DFT results

At the rVV10 level, wurtzite CdTe [P63mc, no. 186] shows a unit cell volume of 146.3 Å³, a number of formula units Z of 2 and a volume per atom of 36.58 Å³.
According to PBE, lithium bismuth oxide (LiBiO3) [C2/c, no. 15] has a unit cell volume (40 atoms) of 569.8 Å³.
According to r2SCAN, GaAg2BO4 [I-4, no. 82] has a unit cell volume (16 atoms) of 179.8 Å³.
At the vdW-DF3-opt2 level, terbium manganese oxide (TbMnO3) [Pnma, no. 62] shows a unit cell volume of 224.8 Å³ and a number of atoms in the cell of 20.
According to PET-OMat-S (machine-learned potential), magnesium cadmium mercury oxide (Mg4CdHgO6) [P2/m, no. 10] has a unit cell volume (12 atoms) of 134.2 Å³.
At the PBE level, intermetallic Ga2AlZn [Cm, no. 8] shows a unit cell volume (8 atoms) of 150.2 Å³.
According to r2SCAN, strontium platinum silver germanide (SrPtAgGe2) [I-4m2, no. 119] has a unit cell volume (10 atoms) of 205.6 Å³.
At the r2SCAN level, intermetallic Mn3Pt5 [P2/m, no. 10] shows a unit cell volume (8 atoms) of 119.1 Å³.